First-principles data

With r2SCAN, we obtain for intermetallic RuCu4Al7 in R-3m, No. 166 a formation energy from the elements of -0.3 eV atom⁻¹.
With r2SCAN+rVV10, we obtain for CsPaS3 (cesium protactinium sulfide) in P63/mmc, No. 194 a formation energy from the elements of -1.8 eV atom⁻¹.
Calculations on Sc3InGaN5 in Cm with PBE (remark: doubtful: it includes the strain energy of another functional's geometry) yield a formation energy from the elements of -1.1 eV atom⁻¹.
Calculations on NdRuSi (neodymium ruthenium silicide) in P4/nmm, No. 129 with r2SCAN yield a formation energy from the elements of -0.8 eV atom⁻¹.
Calculations on Zr10ReSb5 (zirconium rhenium antimonide) in I422, No. 97 with r2SCAN yield a formation energy from the elements of -0.7 eV atom⁻¹.
Calculations on Sr2ScTaO6 (strontium scandium tantalum oxide) in Amm2, No. 38 with PBE (remark: doubtful: it includes the strain energy of another functional's geometry) yield a formation energy from the elements of -3.1 eV atom⁻¹.
Calculations on Na4H2Cl in R-3m with r2SCAN+rVV10 yield a formation energy from the elements of -0.7 eV atom⁻¹.
With r2SCAN, we obtain for Ag2Cd in P-62m (no spin) a formation energy from the elements of 0.0 eV atom⁻¹.
Calculations on intermetallic Nb2CoNiSn2 in P-4m2, No. 115 with r2SCAN yield a formation energy from the elements of -0.2 eV atom⁻¹.
With r2SCAN, we obtain for KLa5Bi2Se6 (potassium lanthanum bismuth selenide) in C2, No. 5 a formation energy from the elements of -1.9 eV atom⁻¹.
With r2SCAN, we obtain for Cs2TlScI6 (cesium thallium scandium iodide) in Fm-3m, No. 225 a formation energy from the elements of -1.4 eV atom⁻¹.
With PBE, we obtain for RbAs in P212121 a formation energy from the elements of -0.4 eV atom⁻¹.
Calculations on K5H(CN2)2 in P4/ncc, No. 130 with r2SCAN yield a formation energy from the elements of -0.6 eV atom⁻¹.
Calculations on double perovskite NaBa2IO6 with r2SCAN+rVV10 yield a formation energy from the elements of -2.1 eV atom⁻¹.
With PBE, we obtain for AlIn3P4 in P-43m a formation energy from the elements of -0.3 eV atom⁻¹.
With r2SCAN+D3, we obtain for SiH4 in I-42m a formation energy from the elements of 0.0 eV atom⁻¹.
Calculations on intermetallic SmMgPt in P-62m, No. 189 with PBE yield a formation energy from the elements of -0.9 eV atom⁻¹.
Calculations on ordered Nb0.75Ta0.25N in P-6m2, No. 187 with PBEsol yield a formation energy from the elements of -1.3 eV atom⁻¹.
With PBE, we obtain for intermetallic Ti3W3Al2 in R32, No. 155 a formation energy from the elements of -0.1 eV atom⁻¹.
Calculations on NaBeF3 (sodium beryllium fluoride) in P21, No. 4 with r2SCAN+rVV10 yield a formation energy from the elements of -3.3 eV atom⁻¹.
Calculations on L11 PtAg in R-3m, No. 166 with r2SCAN+rVV10 (remark: doubtful: it includes the strain energy of another functional's geometry) yield a formation energy from the elements of -0.1 eV atom⁻¹.
With RPBE, we obtain for ordered Sn0.5Ge0.25Si0.25 in P-4m2, No. 115 a formation energy from the elements of 0.1 eV atom⁻¹.
With r2SCAN, we obtain for KAuBr3 (potassium gold bromide) in C2/m, No. 12 a formation energy from the elements of -1.0 eV atom⁻¹.
Calculations on K2LiP in P63/mmc with r2SCAN+rVV10 yield a formation energy from the elements of -0.5 eV atom⁻¹.